Computed values

Task: estimate the r²SCAN result for monoclinic Ba(N₃)₂ (P2₁/m, No. 11).
Answer: elastic constant (C44) 7.0 GPa, elastic constant (C55) 6.8 GPa, elastic constant (C66) 18.7 GPa, elastic constant (C15) -1.0 GPa, elastic constant (C25) 0.4 GPa and elastic constant (C35) -1.6 GPa

Task: estimate the r2SCAN+rVV10 result for Ba3Pd2Bi4 (C2/m).
Answer: bulk modulus 44 GPa

Task: estimate the r2SCAN+rVV10 result for trigonal Sn₂Se₃ (P3̄m1, No. 164).
Answer: bulk modulus 38 GPa

Task: estimate the PBEsol result for monoclinic InAl₃AsSb₃ (Cm, No. 8) (+3% biaxial strain in the (001) plane, other dimensions held).
Answer: energy relative to the unstrained cell 19.02 meV/atom and mean in-plane stress, positive in tension 3.322 GPa

Q: What does HSE06 give for orthorhombic AgInS₂ (Pna2₁, No. 33)?
A: The energy of formation is -0.5 eV/atom.

Task: estimate the r²SCAN result for cubic Ti₂ReOs (Fm3̄m, No. 225).
Answer: nearest neighbours (Ti–Os) 2.68 Å and nearest neighbours (Ti–Re) 2.68 Å

Q: What does r²SCAN give for Y3Mg3Pt2Ga (P-62m)?
A: The mean Bader charge (Y) is 1.63 e, the mean Bader charge (Mg) is 1.40 e, the mean Bader charge (Pt) is -3.01 e and the mean Bader charge (Ga) is -3.08 e.

Task: estimate the HSE06 + SOC result for holes in maleevite (BaSi₂B₂O₈) (remark: The holes are so heavy that they may hop rather than move in bands, which the calculation assumes).
Answer: highest power factor over relaxation time (300 K) 6.2 ×10¹⁰ W/(m K² s), highest power factor over relaxation time (600 K) 6.2 ×10¹⁰ W/(m K² s) and highest power factor over relaxation time (900 K) 6.0 ×10¹⁰ W/(m K² s)

Task: estimate the r2SCAN+rVV10 result for triclinic K₂MgMo₂O₈·2H₂O (P1̄, No. 2).
Answer: calculated band gap 4.8 eV

Q: What does r²SCAN give for LaMgRhGe2 (I-4m2)?
A: The shear modulus is 56.5 GPa, the Young's modulus is 142 GPa, the Poisson ratio is 0.26, the density is 6.90 g/cm³, the hydrostatic bulk modulus is 99.6 GPa and the universal anisotropy index is 0.15.

Task: estimate the r²SCAN result for orthorhombic CaNi₅Al₇ (Imm2, No. 44).
Answer: bulk modulus 131 GPa

Q: What does r²SCAN give for LaPtO3 (Pbcm) (at 600 K)?
A: The lattice thermal conductivity (a) is 1.8 W/(m K), the lattice thermal conductivity (b) is 2.1 W/(m K) and the lattice thermal conductivity (c) is 3.6 W/(m K).

Q: What does r²SCAN give for tetragonal Y₅CoRh₄ (P4/mmm, No. 123)?
A: The mean Bader basin volume (Y) is 14.8 Å³, the mean Bader basin volume (Co) is 22.9 Å³ and the mean Bader basin volume (Rh) is 25.5 Å³.

Q: What does r²SCAN give for YMg2CuAu4 (R-3m)?
A: The states at the Fermi level per eV per atom of its element (Y 4d) is 0.86, the states at the Fermi level per eV per atom of its element (Cu 3d) is 0.087 and the states at the Fermi level per eV per atom of its element (Au 5d) is 0.060.

Q: What does r²SCAN give for orthorhombic NbPtAl(130) (Cmcm, No. 63)?
A: The work function is 4.5 eV.

Q: What does r2SCAN+rVV10 give for Tl3GdS3 (P21/m)?
A: The nearest neighbours (Gd–S) is 2.74 Å and the nearest neighbours (Tl–S) is 2.91 Å.

Q: What does r²SCAN give for rhombohedral Nb₆Zn₇ (R3̄m, No. 166)?
A: The vibrational free energy (50 K) is 32 meV/atom, the vibrational free energy (100 K) is 29 meV/atom, the vibrational free energy (200 K) is 13 meV/atom, the vibrational free energy (298 K) is -14 meV/atom, the vibrational free energy (600 K) is -141 meV/atom and the vibrational free energy (1000 K) is -369 meV/atom.

Task: estimate the r2SCAN+rVV10 result for C9H7AgN2 (P21).
Answer: hole mass (along b) 5.4 m_e and hole mass (at 3° from [101]) 27 m_e

Task: estimate the r²SCAN result for tetragonal Ca₂Rh₄Ga₃Ge (P4̄m2, No. 115).
Answer: unscreened plasma energy of free electrons 3.78 eV, least unscreened plasma energy over polarisations 2.86 eV, lowest plasmon 13.08 eV, plasmonic quality −ε1/ε2 at 633 nm 0.31, sunlight absorbed by an opaque piece 37 % and daylight through a 10 nm film 26 %

Task: estimate the r²SCAN result for EuHfS3 (Pnma).
Answer: net moment 0.0 μB/atom

Q: What does r²SCAN give for LaCu2GaAl (I-4m2)?
A: The energy of formation is -0.4 eV/atom.

Task: estimate the r²SCAN result for orthorhombic Ca₆AgZn₂ (Immm, No. 71).
Answer: nearest neighbours (Zn–Zn) 2.48 Å, nearest neighbours (Ca–Zn) 3.04 Å and nearest neighbours (Ca–Ag) 3.27 Å

Q: What does r²SCAN give for tetragonal Sc₅CoAg₄ (P4/mmm, No. 123)?
A: The volume is 19 Å³/atom.

Q: What does r2SCAN+rVV10 give for tetragonal Tl₂PdCl₄ (P4/mmm, No. 123) (at 300 K)?
A: The cubic forces at classical thermal displacements percent of harmonic is 22, the four phonon percent of heat carrying phonons scattering is 18 and the tunnelling percent of conductivity is 16.

Q: What does r2SCAN+rVV10 give for triclinic RbAgAuBr₆ (P1, No. 1)?
A: The hole mass (at 16° from [10−1]) is 1.9 m_e, the hole mass (at 7° from [110]) is 6.0 m_e and the hole mass (at 7° from [1−11]) is 21 m_e.

Q: What does HSE06 give for monoclinic LiAgTiO₃ (C2/m, No. 12)?
A: The energy of formation is -2.2 eV/atom.

Task: estimate the r2SCAN+DMFT at 600 K with a fixed double counting, paramagnetic result for tetragonal CoS (double counting: fixed, bands: r2scan, kelvin: 600).
Answer: paramagnet's gap by DMFT 0.0 eV, mass enhancement by DMFT 1.39, electronic heat capacity coefficient γ by DMFT, per formula unit 7.5 mJ/(mol K²), paramagnet's largest lasting local moment along one axis by DMFT 0.24 μB and largest instantaneous local moment along one axis by DMFT 1.46 μB

Task: estimate the r²SCAN result for La2GeO2S3 (Pnma).
Answer: gap slope with pressure -9.9 meV/GPa, calculated gap slope with log volume 0.72 eV, calculated least direct gap slope with log volume -1.13 eV and hydrostatic bulk modulus 72.8 GPa

Task: estimate the PBEsol result for monoclinic Cr₅NiTe₈ (P2/m, No. 10).
Answer: density of states within about 0.4 eV of the Fermi level 0.513 states/eV per atom, spin polarisation near the Fermi level 35.50 % and largest spin moment on one atom 3.002 μB

Q: What does r²SCAN give for monoclinic NaLi(NO₃)₂ (C2/c, No. 15)?
A: The mean Bader basin volume (Na) is 8.3 Å³, the mean Bader basin volume (Li) is 3.6 Å³, the mean Bader basin volume (N) is 5.7 Å³ and the mean Bader basin volume (O) is 14.8 Å³.

Q: What does r²SCAN give for rhombohedral La₃Rh₇Pd₂ (R3̄m, No. 166)?
A: The bulk modulus is 154 GPa.

Q: What does r²SCAN give for tetragonal U₂IrC₂ (I4/mmm, No. 139)?
A: The bulk modulus is 180 GPa.